Calculated properties

r2SCAN with HSE06 band edges gives a missing germanium atom (v_Ge) in GeAs₂O₄ (P2₁/c) (in the growth that favours it most) (remark: further charges may be stable) a formation energy with Fermi level at valence band top (charge 0) of -0.04 eV, a formation energy with Fermi level at valence band top (charge -1) of 1.32 eV and a formation energy with Fermi level at valence band top (charge -2) of 2.99 eV.